First-principles data

| Formula | Space group | Case | Theory | Remark | Result |
|---|---|---|---|---|---|
| HfZrSbP | P-3m1, #164 | - | r2SCAN | - | average volume per atom 21 A^3/atom |
| MgAgAs-type ErPdSb | - | electrons as charge carriers | r²SCAN + SOC | The undoped crystal's own electrons and holes change the coefficient by 10 μV/K or more up to 10¹⁸ per cm³ at 300 K, up to 10²⁰ at 600 K and up to 10²⁰ at 900 K, and the second set's often at heavier doping and lower temperature too. Those values, of which some even have their sign reversed, hang on the gap, and on giving electrons and holes the same relaxation time. In the DFT code and without spin-orbit coupling, HSE06 gives these bands a gap of 0.43 eV | peak thermoelectric power factor per relaxation time at 300 K 22 ×10¹⁰ W/(m K² s); peak thermoelectric power factor per relaxation time at 600 K 54 ×10¹⁰ W/(m K² s); peak thermoelectric power factor per relaxation time at 900 K 90 ×10¹⁰ W/(m K² s) |
| Ti3SiN4 | Pm-3m | - | r2SCAN | - | 3d orbital population per Ti atom (occupied states) 2.4; occupied Ti 3d band centre relative to EF -3.95 eV; 3p orbital population per Si atom (occupied states) 1.2; occupied Si 3p band centre relative to EF -7.54 eV; 2p orbital population per N atom (occupied states) 4.2; occupied N 2p band centre relative to EF -5.77 eV |
| Ca2CoIrN2 | Pmmm, #47 | - | r2SCAN | - | ρ_calc 6.32 g/cc |
| YPt2Zn | R-3m, #166 | - | r2SCAN | - | mean atoms-in-molecules (AIM) charge on Y 1.84 e; mean atoms-in-molecules (AIM) charge on Pt -1.16 e; mean atoms-in-molecules (AIM) charge on Zn 0.48 e |
| Na2PdO3 | C2/m, #12 | - | r2SCAN | - | stiffness matrix element C44 57.3 GPa; stiffness matrix element C55 58.9 GPa; stiffness matrix element C66 75.7 GPa; stiffness matrix element C15 -17.1 GPa; stiffness matrix element C25 20.3 GPa; stiffness matrix element C35 2.0 GPa |
| Tl2MnBr3F | Immm | - | r²SCAN+U+rVV10 | - | spacing between the uppermost valence band and the next one of like spin 0.12 eV |
| zinc-blende BP | - | +4.5% shear strain between [110] and [001] | PBEsol | - | ΔE vs. the undeformed cell 13.73 meV atom⁻¹; shear stress σs 8.464 GPa |
| Sr2MnHfS5 | Cmc21, #36 | - | r2SCAN | - | 3d orbital population per Mn atom (occupied states) 5.3; centroid of the occupied Mn 3d PDOS (E_VBM = 0) -2.15 eV; 5d orbital population per Hf atom (occupied states) 2.6; 3p orbital population per S atom (occupied states) 5.1; centroid of the occupied S 3p PDOS (E_VBM = 0) -2.37 eV |
| Rb2Ba3I8 | C2/m, #12 | - | r²SCAN+rVV10 | - | 4p orbital population per Rb atom (occupied states) 6.0; centroid of the occupied Rb 4p PDOS (E_VBM = 0) -9.54 eV; 5p orbital population per Ba atom (occupied states) 6.0; centroid of the occupied Ba 5p PDOS (E_VBM = 0) -11.83 eV; 5p orbital population per I atom (occupied states) 5.8; centroid of the occupied I 5p PDOS (E_VBM = 0) -0.70 eV |
| C2H8BrN | C2/m | - | ωB97X | - | theoretical minimum vertical band gap 10.92 eV |
| Eu2HI2F | P-4m2, #115 | - | r²SCAN+rVV10 | - | theoretical lowest direct bandgap 1.07 eV; theoretical Eg (with SOC) 0.79 eV |
| Al6C3N2 | R-3m, #166 | S replacing C (6-fold site), 1 in 12 | LDA | doubtful | cell spin magnetic moment 0.439 μB; largest local spin magnetic moment μ_spin 0.058 μB |
| LiPb(01-12)/ZnSe(110) | - | - | r²SCAN+rVV10 with HSE06 band edges | this method failed a lab check: a barrier's change between two metals on one substrate | barrier height ΦBn 0.652 eV; barrier height ΦBp 1.69 eV |
| GdMo2Al4 | I4/mmm | - | r2SCAN | - | reflectivity at 450 nm 48 %; reflectivity at 550 nm 49 %; reflectivity at 633 nm 50 %; reflectivity at 650 nm 52 % |
| beta-Gd2Mo3O12 | P-421m, #113 | (201) face | r2SCAN | - | cation-site H2O adsorption energy -1.36 eV; cation-site NH3 adsorption energy -1.44 eV; H2O adsorption energy minus NH3 adsorption energy on a metal/metalloid cation 0.08 eV |
| MgZnS2 | P3m1, #156 | - | r2SCAN | - | formation enthalpy -1.3 eV atom⁻¹ |
| Mg5Au4Bi | P4/mmm, #123 | - | r2SCAN | - | lightness (L*) 94; a* (CIELAB colour) -1; CIELAB b* 3; metric chroma C*ab 3 |
| CaCu2SnS4 | I-42m, #121 | - | r2SCAN | - | zz component of the Ca electric-field-gradient tensor in its principal axis system 1.86 ×10²¹ V/m²; asymmetry parameter of the electric field gradient at Ca 0.00; magnitude of e²qQ/h at the Ca site 1.83 MHz; highest-frequency Ca NQR line 0.393 MHz; zz component of the Cu electric-field-gradient tensor in its principal axis system 1.92 ×10²¹ V/m²; asymmetry parameter of the electric field gradient at Cu 0.00 |
| Hg3ZnS4 | Amm2 | Imm2 order | r2SCAN | - | average volume per atom 24 A^3/atom |
| K2U(BO3)2 | R-3m, #166 | - | r²SCAN+U shifted to the HSE06 gap | - | n(E ⊥ c) at 589 nm 1.76; index of refraction along c at a wavelength of 589 nm 1.68 |
| AuTaSbS5 | P-1, #2 | - | r²SCAN+rVV10 | - | average volume per atom 24 A^3/atom |
| ScHfTaO6 | P42nm, #102 | - | r2SCAN | without LO-TO splitting | ω_max(Γ) 836 cm⁻¹ |
| Fddd Sc2S3(001) on F-43m ZnTe(110) | - | - | r²SCAN+rVV10 with HSE06 band edges | - | valence band discontinuity ΔEv (positive if higher in Sc2S3) -0.60 eV; conduction band discontinuity ΔEc (positive if higher in Sc2S3) -0.70 eV |
| NaPdF3 | P21/m, #11 | - | r2SCAN | - | zz component of the Na electric-field-gradient tensor in its principal axis system -0.58 ×10²¹ V/m²; asymmetry parameter of the electric field gradient at Na 0.31; magnitude of e²qQ/h at the Na site 1.46 MHz; highest-frequency Na NQR line 0.743 MHz |
| Ta2Mo | C2/m, #12 | (100) face, 4.0 Å film | r²SCAN+SOC | - | work function 4.1 eV |
| MgZrPt2Sb2 | I-42d, #122 | - | r2SCAN | - | maximum phonon wavenumber 251 cm⁻¹; phonon band centre 153 cm⁻¹; Debye temperature ΘD based on the mean phonon frequency ⟨ω⟩ 293 K; largest phonon DOS gap 25 cm⁻¹; ZPVE 28.4 meV atom⁻¹; specific heat cv at 298 K 0.190 J/g·K |
| BaLaCuTeSe2 | Cmcm, #63 | electrons as charge carriers | HSE06 + SOC | - | peak thermoelectric power factor per relaxation time at 300 K 3.6 ×10¹⁰ W/(m K² s); peak thermoelectric power factor per relaxation time at 600 K 9.8 ×10¹⁰ W/(m K² s); peak thermoelectric power factor per relaxation time at 900 K 17 ×10¹⁰ W/(m K² s) |
| Sr6Ca3Ir | Cmcm | - | r2SCAN | - | D(EF) with spin-orbit interaction 0.84 per eV per atom |
| β-Li3Sb | - | +3% biaxial strain in the (001) plane, other dimensions held | PBEsol | - | ΔE vs. the undeformed cell 6.470 meV atom⁻¹; average in-plane stress (tensile positive) 1.955 GPa |
| P63/m Ba4Ta2O9(0001) on I-42d CuAlS2(101) | - | - | r²SCAN+rVV10 | - | W_sep 0.665 J m-2; shortest interatomic distance across the interface 1.88 Å; potential step due to the interface dipole -2.34 eV |
| Y3TaO7 | Cmcm, #63 | (001) face, Y2O3 termination above 2 O, from the bulk band edges | HSE06 | - | conduction band minimum below the vacuum level 0.2 eV |